DFT results

Within HSE06+SOC, BiAs3S6 in P21/m is found to have a ratio of electrical conductivity to relaxation time along the highest-conductivity axis at 600 K without doping of 0.00011 ×10¹⁸ per Ω m s, a ratio of electrical conductivity to relaxation time along the highest-conductivity axis at 900 K without doping of 0.010 ×10¹⁸ per Ω m s, an undoped conductivity-to-relaxation-time ratio in the second most conductive principal direction at 600 K of 3.2e-05 ×10¹⁸ per Ω m s, an undoped conductivity-to-relaxation-time ratio in the second most conductive principal direction at 900 K of 0.0025 ×10¹⁸ per Ω m s, an undoped σ/τ along the least conducting axis at 600 K of 1.3e-05 ×10¹⁸ per Ω m s and an undoped σ/τ along the least conducting axis at 900 K of 0.0011 ×10¹⁸ per Ω m s.

Within r2SCAN+SOC, orthorhombic intermetallic Ba₂Pb in Pnma, no. 62 (remark: The undoped crystal's own electrons and holes change the coefficient by 10 μV/K or more up to 10¹⁸ per cm³ at 300 K, up to 10¹⁹ at 600 K and up to 10²⁰ at 900 K, and the second set's often at heavier doping and lower temperature too. Those values, of which some even have their sign reversed, hang on the gap, and on giving electrons and holes the same relaxation time. r2SCAN usually makes a gap too narrow) is found to have a relaxation-time-normalized electrical conductivity of the undoped crystal parallel to the a axis at 300 K of 0.027 ×10¹⁸ per Ω m s, a relaxation-time-normalized electrical conductivity of the undoped crystal parallel to the a axis at 600 K of 0.37 ×10¹⁸ per Ω m s, a relaxation-time-normalized electrical conductivity of the undoped crystal parallel to the a axis at 900 K of 1.3 ×10¹⁸ per Ω m s, an intrinsic σ/τ along b at 300 K of 0.11 ×10¹⁸ per Ω m s, an intrinsic σ/τ along b at 600 K of 1.3 ×10¹⁸ per Ω m s and an intrinsic σ/τ along b at 900 K of 3.4 ×10¹⁸ per Ω m s.

Within r2SCAN+SOC, rhombohedral NbCu₃Te₃S in R3m, no. 160 (remark: The undoped crystal's own electrons and holes change the coefficient by 10 μV/K or more up to 10¹⁸ per cm³ at 900 K, and the second set's often at heavier doping and lower temperature too. Those values hang on the gap, and on giving electrons and holes the same relaxation time. r2SCAN usually makes a gap too narrow. HSE06 gives these bands a gap of 1.39 eV) is found to have a relaxation-time-normalized electrical conductivity of the undoped crystal parallel to the a axis at 600 K of 0.00058 ×10¹⁸ per Ω m s, a relaxation-time-normalized electrical conductivity of the undoped crystal parallel to the a axis at 900 K of 0.023 ×10¹⁸ per Ω m s, a c-axis electrical conductivity per relaxation time σ/τ of the undoped material at 600 K of 0.00039 ×10¹⁸ per Ω m s and a c-axis electrical conductivity per relaxation time σ/τ of the undoped material at 900 K of 0.017 ×10¹⁸ per Ω m s.

Within HSE06+SOC, orthorhombic intermetallic Rb₃Au₇ in Cmmm, no. 65 is found to have a c-axis electrical conductivity per relaxation time σ/τ of the undoped material at 300 K of 370 ×10¹⁸ per Ω m s, a c-axis electrical conductivity per relaxation time σ/τ of the undoped material at 600 K of 370 ×10¹⁸ per Ω m s and a c-axis electrical conductivity per relaxation time σ/τ of the undoped material at 900 K of 360 ×10¹⁸ per Ω m s.

Within HSE06+SOC, hexagonal Na₃Sb is found to have a relaxation-time-normalized electrical conductivity of the undoped crystal parallel to the a axis at 600 K of 0.00099 ×10¹⁸ per Ω m s, a relaxation-time-normalized electrical conductivity of the undoped crystal parallel to the a axis at 900 K of 0.030 ×10¹⁸ per Ω m s, a c-axis electrical conductivity per relaxation time σ/τ of the undoped material at 600 K of 0.00094 ×10¹⁸ per Ω m s and a c-axis electrical conductivity per relaxation time σ/τ of the undoped material at 900 K of 0.030 ×10¹⁸ per Ω m s.

Within HSE06+SOC, monoclinic Sr₆Se₅ (strontium selenide) in C2/m, no. 12 is found to have a 600 K conductivity-to-relaxation-time ratio (undoped) of 0.021 ×10¹⁸ per Ω m s and a 900 K conductivity-to-relaxation-time ratio (undoped) of 0.31 ×10¹⁸ per Ω m s.

Within r2SCAN+SOC, orthorhombic K₂NaGaAs₂ (potassium sodium gallium arsenide) in Ibam, no. 72 is found to have a relaxation-time-normalized electrical conductivity of the undoped crystal parallel to the a axis at 900 K of 0.0013 ×10¹⁸ per Ω m s, an intrinsic σ/τ along b at 900 K of 0.00073 ×10¹⁸ per Ω m s and a c-axis electrical conductivity per relaxation time σ/τ of the undoped material at 900 K of 0.0018 ×10¹⁸ per Ω m s.

Within r2SCAN+SOC, tetragonal Ba₂Ca₂Bi₂Se (barium calcium bismuth selenide) in I4/mmm, no. 139 (remark: The undoped crystal's own electrons and holes change the coefficient by 10 μV/K or more up to 10¹⁸ per cm³ at 600 K and up to 10¹⁹ at 900 K, and the second set's often at heavier doping and lower temperature too. Those values hang on the gap, and on giving electrons and holes the same relaxation time. r2SCAN usually makes a gap too narrow. HSE06 gives these bands a gap of 0.45 eV) is found to have a relaxation-time-normalized electrical conductivity of the undoped crystal parallel to the a axis at 300 K of 0.0033 ×10¹⁸ per Ω m s, a relaxation-time-normalized electrical conductivity of the undoped crystal parallel to the a axis at 600 K of 0.21 ×10¹⁸ per Ω m s, a relaxation-time-normalized electrical conductivity of the undoped crystal parallel to the a axis at 900 K of 1.0 ×10¹⁸ per Ω m s, a c-axis electrical conductivity per relaxation time σ/τ of the undoped material at 300 K of 0.00054 ×10¹⁸ per Ω m s, a c-axis electrical conductivity per relaxation time σ/τ of the undoped material at 600 K of 0.046 ×10¹⁸ per Ω m s and a c-axis electrical conductivity per relaxation time σ/τ of the undoped material at 900 K of 0.24 ×10¹⁸ per Ω m s.

orthorhombic IrSbSe in Pca2₁, no. 29 was studied in r2SCAN+SOC (remark: The undoped crystal's own electrons and holes change the coefficient by 10 μV/K or more up to 10¹⁸ per cm³ at 900 K, and the second set's often at heavier doping and lower temperature too. Those values hang on the gap, and on giving electrons and holes the same relaxation time. r2SCAN usually makes a gap too narrow. HSE06 gives these bands a gap of 1.55 eV), where its relaxation-time-normalized electrical conductivity of the undoped crystal parallel to the a axis at 600 K equals 0.00017 ×10¹⁸ per Ω m s, its relaxation-time-normalized electrical conductivity of the undoped crystal parallel to the a axis at 900 K equals 0.012 ×10¹⁸ per Ω m s, its intrinsic σ/τ along b at 600 K equals 0.00017 ×10¹⁸ per Ω m s, its intrinsic σ/τ along b at 900 K equals 0.011 ×10¹⁸ per Ω m s, its c-axis electrical conductivity per relaxation time σ/τ of the undoped material at 600 K equals 0.00017 ×10¹⁸ per Ω m s and its c-axis electrical conductivity per relaxation time σ/τ of the undoped material at 900 K equals 0.011 ×10¹⁸ per Ω m s.

Within r2SCAN+SOC, orthorhombic perovskite HfBaS₃ is found to have a 900 K conductivity-to-relaxation-time ratio (undoped) of 0.0014 ×10¹⁸ per Ω m s.

Within HSE06+SOC, orthorhombic TiRuGe (titanium ruthenium germanide) in Ima2, no. 46 is found to have a c-axis electrical conductivity per relaxation time σ/τ of the undoped material at 300 K of 35 ×10¹⁸ per Ω m s, a c-axis electrical conductivity per relaxation time σ/τ of the undoped material at 600 K of 35 ×10¹⁸ per Ω m s and a c-axis electrical conductivity per relaxation time σ/τ of the undoped material at 900 K of 36 ×10¹⁸ per Ω m s.

Within r2SCAN+SOC, NbIrGe in Pnma (remark: The undoped crystal's own electrons and holes change the coefficient by 10 μV/K or more up to 10²¹ per cm³ at 300 K, up to 10²¹ at 600 K and up to 10²¹ at 900 K, and the second set's often at heavier doping and lower temperature too. Those values, of which some even have their sign reversed, hang on the overlap, and on giving electrons and holes the same relaxation time) is found to have a relaxation-time-normalized electrical conductivity of the undoped crystal parallel to the a axis at 300 K of 66 ×10¹⁸ per Ω m s, a relaxation-time-normalized electrical conductivity of the undoped crystal parallel to the a axis at 600 K of 66 ×10¹⁸ per Ω m s, a relaxation-time-normalized electrical conductivity of the undoped crystal parallel to the a axis at 900 K of 66 ×10¹⁸ per Ω m s, an intrinsic σ/τ along b at 300 K of 66 ×10¹⁸ per Ω m s, an intrinsic σ/τ along b at 600 K of 68 ×10¹⁸ per Ω m s and an intrinsic σ/τ along b at 900 K of 72 ×10¹⁸ per Ω m s.